Computed values

C₂₆H₁₀F₄S₄ (P2₁/c) | rev-vdW-DF2 | me* 4.74 m_e